Calculated properties

Sn4Ir (Ccce) by r2SCAN meta-GGA → states at the Fermi level per eV per atom of its element (Ir 5d) 0.19, states at the Fermi level per eV per atom of its element (Sn 5s) 0.057, states at the Fermi level per eV per atom of its element (Sn 5p) 0.29
RuTi2 (Cmcm) by r2SCAN meta-GGA → states at the Fermi level per eV per atom of its element (Ti 3d) 0.83, states at the Fermi level per eV per atom of its element (Ru 4d) 0.19
SnRuCoSc (F-43m) by r2SCAN meta-GGA → states at the Fermi level per eV per atom of its element (Sc 3d) 0.094, states at the Fermi level per eV per atom of its element (Co 3d) 0.25, states at the Fermi level per eV per atom of its element (Ru 4d) 0.25, states at the Fermi level per eV per atom of its element (Sn 5s) 0.004, states at the Fermi level per eV per atom of its element (Sn 5p) 0.084
La4RhSn (P21/m) by r2SCAN meta-GGA → states at the Fermi level per eV per atom of its element (La 5d) 0.71, states at the Fermi level per eV per atom of its element (La 4f) 0.072, states at the Fermi level per eV per atom of its element (Rh 4d) 0.20, states at the Fermi level per eV per atom of its element (Sn 5s) 0.024, states at the Fermi level per eV per atom of its element (Sn 5p) 0.26
YbNi4As2 (P42/mnm) by r2SCAN meta-GGA → states at the Fermi level per eV per atom of its element (Yb 5d) 0.41, states at the Fermi level per eV per atom of its element (Yb 4f) 1.25, states at the Fermi level per eV per atom of its element (Ni 3d) 0.86, states at the Fermi level per eV per atom of its element (As 4s) 0.029, states at the Fermi level per eV per atom of its element (As 4p) 0.43
SrCa2Zn4 (Immm) by r2SCAN meta-GGA → states at the Fermi level per eV per atom of its element (Sr 4d) 1.24, states at the Fermi level per eV per atom of its element (Ca 3d) 0.82, states at the Fermi level per eV per atom of its element (Zn 3d) 0.006
NiYSrO4 (I4mm) by r2SCAN+U → states at the Fermi level per eV per atom of its element (Sr 4d) 0.014, states at the Fermi level per eV per atom of its element (Y 4d) 0.014, states at the Fermi level per eV per atom of its element (Ni 3d) 0.24, states at the Fermi level per eV per atom of its element (O 2p) 0.14
Hf2FePd9 (P4/mmm) by r2SCAN meta-GGA → states at the Fermi level per eV per atom of its element (Hf 5d) 0.15, states at the Fermi level per eV per atom of its element (Fe 3d) 0.35, states at the Fermi level per eV per atom of its element (Pd 4d) 0.050
RhCr3 (Pm-3n) by r2SCAN meta-GGA → states at the Fermi level per eV per atom of its element (Cr 3d) 0.99, states at the Fermi level per eV per atom of its element (Rh 4d) 0.70
La2YBi3 (I4/mmm) by r2SCAN+rVV10 → states at the Fermi level per eV per atom of its element (La 5d) 0.11, states at the Fermi level per eV per atom of its element (La 4f) 0.027, states at the Fermi level per eV per atom of its element (Y 4d) 0.085, states at the Fermi level per eV per atom of its element (Bi 6s) 0.00, states at the Fermi level per eV per atom of its element (Bi 6p) 0.078
Ce2PbRb3S6 (C2/m) by r2SCAN+rVV10 → states at the Fermi level per eV per atom of its element (Pb 6s) 0.00, states at the Fermi level per eV per atom of its element (Pb 6p) 0.005, states at the Fermi level per eV per atom of its element (Ce 5d) 0.003, states at the Fermi level per eV per atom of its element (Ce 4f) 5.37, states at the Fermi level per eV per atom of its element (S 3p) 0.004
AgPtBa2N (P4/mmm) by r2SCAN+rVV10 → states at the Fermi level per eV per atom of its element (Ba 5d) 0.42, states at the Fermi level per eV per atom of its element (Pt 5d) 0.25, states at the Fermi level per eV per atom of its element (Ag 4d) 0.016, states at the Fermi level per eV per atom of its element (N 2p) 0.21
Y4Bi2TeSe (P2/m) by r2SCAN+rVV10 → states at the Fermi level per eV per atom of its element (Y 4d) 0.64, states at the Fermi level per eV per atom of its element (Bi 6s) 0.004, states at the Fermi level per eV per atom of its element (Bi 6p) 0.11, states at the Fermi level per eV per atom of its element (Te 5s) 0.008, states at the Fermi level per eV per atom of its element (Te 5p) 0.065, states at the Fermi level per eV per atom of its element (Se 4p) 0.056
Pt2Sr3Si2 (Immm) by r2SCAN meta-GGA → states at the Fermi level per eV per atom of its element (Sr 4d) 0.60, states at the Fermi level per eV per atom of its element (Pt 5d) 0.22, states at the Fermi level per eV per atom of its element (Si 3p) 0.69
InZnAg2Ba (Imm2) by r2SCAN meta-GGA → states at the Fermi level per eV per atom of its element (Ba 5d) 0.55, states at the Fermi level per eV per atom of its element (Ag 4d) 0.048, states at the Fermi level per eV per atom of its element (Zn 3d) 0.008, states at the Fermi level per eV per atom of its element (In 5s) 0.052, states at the Fermi level per eV per atom of its element (In 5p) 0.99
Sr2Cu4AlSi (P-3m1) by r2SCAN meta-GGA → states at the Fermi level per eV per atom of its element (Sr 4d) 0.42, states at the Fermi level per eV per atom of its element (Cu 3d) 0.083, states at the Fermi level per eV per atom of its element (Al 3p) 0.65, states at the Fermi level per eV per atom of its element (Si 3p) 0.23
Zn4PtBa (Pmma) by r2SCAN meta-GGA → states at the Fermi level per eV per atom of its element (Ba 5d) 0.85, states at the Fermi level per eV per atom of its element (Pt 5d) 0.20, states at the Fermi level per eV per atom of its element (Zn 3d) 0.008
FeTiSi2 (Pbam) by r2SCAN meta-GGA → states at the Fermi level per eV per atom of its element (Ti 3d) 0.72, states at the Fermi level per eV per atom of its element (Fe 3d) 0.81, states at the Fermi level per eV per atom of its element (Si 3p) 0.11
Ti5Pt3 (P63/mcm) by r2SCAN meta-GGA → states at the Fermi level per eV per atom of its element (Ti 3d) 0.72, states at the Fermi level per eV per atom of its element (Pt 5d) 0.12
ScPuI4 (P2/m) by r2SCAN+rVV10 → states at the Fermi level per eV per atom of its element (Sc 3d) 0.70, states at the Fermi level per eV per atom of its element (Pu 6d) 0.20, states at the Fermi level per eV per atom of its element (Pu 5f) 1.09, states at the Fermi level per eV per atom of its element (I 5p) 0.027
Ni10LaCa (Pmmm) by r2SCAN meta-GGA → states at the Fermi level per eV per atom of its element (Ca 3d) 0.14, states at the Fermi level per eV per atom of its element (La 5d) 0.22, states at the Fermi level per eV per atom of its element (La 4f) 0.045, states at the Fermi level per eV per atom of its element (Ni 3d) 0.71
Co3RuIr12 (P4/mmm) by r2SCAN meta-GGA → states at the Fermi level per eV per atom of its element (Co 3d) 0.85, states at the Fermi level per eV per atom of its element (Ru 4d) 0.81, states at the Fermi level per eV per atom of its element (Ir 5d) 0.72
Zr8O2N (P-3m1) by r2SCAN meta-GGA → states at the Fermi level per eV per atom of its element (Zr 4d) 0.98, states at the Fermi level per eV per atom of its element (O 2p) 0.047, states at the Fermi level per eV per atom of its element (N 2p) 0.050
Hf3Zr2Al (Cmmm) by r2SCAN meta-GGA → states at the Fermi level per eV per atom of its element (Hf 5d) 0.94, states at the Fermi level per eV per atom of its element (Zr 4d) 1.04, states at the Fermi level per eV per atom of its element (Al 3p) 0.23
Ag2BaRbTe4 (I4mm) by r2SCAN+rVV10 → states at the Fermi level per eV per atom of its element (Ag 4d) 0.11, states at the Fermi level per eV per atom of its element (Ba 5d) 0.047, states at the Fermi level per eV per atom of its element (Te 5s) 0.010, states at the Fermi level per eV per atom of its element (Te 5p) 0.40
Sn4Ti3Zr2 (P21/c) by r2SCAN meta-GGA → states at the Fermi level per eV per atom of its element (Zr 4d) 0.82, states at the Fermi level per eV per atom of its element (Ti 3d) 1.30, states at the Fermi level per eV per atom of its element (Sn 5s) 0.008, states at the Fermi level per eV per atom of its element (Sn 5p) 0.10
SnIn6Ag2 (C2/m) by r2SCAN meta-GGA → states at the Fermi level per eV per atom of its element (Ag 4d) 0.057, states at the Fermi level per eV per atom of its element (In 5s) 0.14, states at the Fermi level per eV per atom of its element (In 5p) 0.30, states at the Fermi level per eV per atom of its element (Sn 5s) 0.078, states at the Fermi level per eV per atom of its element (Sn 5p) 0.27
PtPd8Sb2 (C2/m) by r2SCAN meta-GGA → states at the Fermi level per eV per atom of its element (Pd 4d) 0.45, states at the Fermi level per eV per atom of its element (Pt 5d) 1.12, states at the Fermi level per eV per atom of its element (Sb 5s) 0.17, states at the Fermi level per eV per atom of its element (Sb 5p) 0.41
SrMgZrPt2 (I-4m2) by r2SCAN meta-GGA → states at the Fermi level per eV per atom of its element (Sr 4d) 0.55, states at the Fermi level per eV per atom of its element (Zr 4d) 1.42, states at the Fermi level per eV per atom of its element (Pt 5d) 0.20
Al8FeSc2 (P4/mmm) by r2SCAN meta-GGA → states at the Fermi level per eV per atom of its element (Sc 3d) 0.46, states at the Fermi level per eV per atom of its element (Fe 3d) 0.72, states at the Fermi level per eV per atom of its element (Al 3p) 0.16
SnIrRuMn (F-43m) by r2SCAN meta-GGA → states at the Fermi level per eV per atom of its element (Mn 3d) 0.31, states at the Fermi level per eV per atom of its element (Ru 4d) 0.83, states at the Fermi level per eV per atom of its element (Ir 5d) 0.49, states at the Fermi level per eV per atom of its element (Sn 5s) 0.014, states at the Fermi level per eV per atom of its element (Sn 5p) 0.10
Zr3Pt3Zn2Al (Amm2) by r2SCAN meta-GGA → states at the Fermi level per eV per atom of its element (Zr 4d) 0.86, states at the Fermi level per eV per atom of its element (Pt 5d) 0.18, states at the Fermi level per eV per atom of its element (Zn 3d) 0.009, states at the Fermi level per eV per atom of its element (Al 3p) 0.49